Computed values

Calculations on NaC12 [P6/mmm] with rev-vdW-DF2 yield a unit-cell volume (Z = 1) of 122.8 Å³ and a volume per atom of 9.445 Å³. Calculations on CuAuAgIn2Sn [Pmm2] with LDA yield a volume of the conventional unit cell (Z = 1) of 122.4 Å³. Calculations on Hf2S3Se [Pm] with r²SCAN+rVV10 yield a volume of the unit cell (6 atoms) of 138.9 Å³ and a volume per atom of 23.14 Å³. With r²SCAN+rVV10, we obtain for RbB2F7 [Pc] a cell volume V (Z = 2) of 279.4 Å³. Calculations on Cs2ZnSF2 [Pnma] with HSE06 yield a conventional cell volume of 626.2 Å³ and a number of atoms in the cell of 24. Calculations on Ca3PI3 [Pm-3m] with PET-MAD-S 1.6 (machine-learned potential) yield a unit cell volume of 235.5 Å³ and a number of formula units Z of 1. With r2SCAN, we obtain for Hg2SnSiP4 [I-4] a conventional cell volume of 371.7 Å³ and a number of atoms in the cell of 16. With r²SCAN+SOC, we obtain for Sc2Rh4Au2B [I4/mmm] a unit cell volume (Z = 2) of 266.9 Å³. With LDA, we obtain for BiSbS2Te [Cm] a conventional cell volume of 525.2 Å³ and a number of atoms in the cell of 20. Calculations on TaMo3S8 [P-6m2] with GFN1-xTB (tight binding) (remark: doubtful: it relaxed to a cell whose proportions differ from the given one's by over 8%) yield a conventional cell volume (Z = 1) of 211.8 Å³. With PBE, we obtain for LiAlSiS4 [I-4] a cell volume of 297.6 Å³, a number of atoms in the cell of 14 and a volume per atom of 21.26 Å³. Calculations on Ni2Pd4Te [P4/mmm] with PBEsol yield a unit cell volume (7 atoms) of 107.5 Å³ and a volume per atom of 15.35 Å³. Calculations on Ba2BiInS5 [Cmc21] with SCAN yield a volume of the conventional unit cell of 994.7 Å³ and a number of formula units Z of 4. With PBEsol, we obtain for Sc5GeSe5 [C2/m] a unit cell volume of 467.1 Å³ and a number of formula units Z of 2. With r²SCAN+rVV10, we obtain for Bi2ZnTiO6 [P4mm] a cell volume (10 atoms) of 133.2 Å³. With r²SCAN+U, we obtain for Ga3CrO6 [P21/m] a unit cell volume of 210.8 Å³ and a number of formula units Z of 2.